First-principles data

r2SCAN run on TiZr₂N₄ [Cmc2₁] finished: unit cell volume (28 atoms) = 317.5 Å³
r2SCAN run on Au₃NiLa₃ [Imm2] finished: conventional cell volume (Z = 2) = 355.5 Å³, volume per atom = 25.39 Å³
r2SCAN run on ZrHfCN [R3m] finished: unit-cell volume (hexagonal axes) = 147.8 Å³, number of formula units Z = 3
r2SCAN run on ZnPdLa₄ [P4/mcc] finished: volume of the unit cell (12 atoms) = 363.5 Å³, volume per atom = 30.29 Å³
r2SCAN run on Ga₇AgLa₂ [P4mm] finished: volume of the conventional unit cell = 205.4 Å³, number of formula units Z = 1
PBEsol run on Nb₂V [I4/mmm] finished: volume of the conventional unit cell = 96.11 Å³, number of formula units Z = 2
r2SCAN run on Sc7HfZr4 [P2/m] finished: volume of the unit cell = 281.8 Å³, number of formula units Z = 1
revTPSS run on Heusler Ru2MnGa [Fm-3m] finished: unit cell volume = 207.4 Å³, number of atoms in the cell = 16